Calculated properties

r²SCAN run on tetragonal CdMgLi2P2 (space group P-4m2) finished: magnetic moment per formula unit = 0.00 μB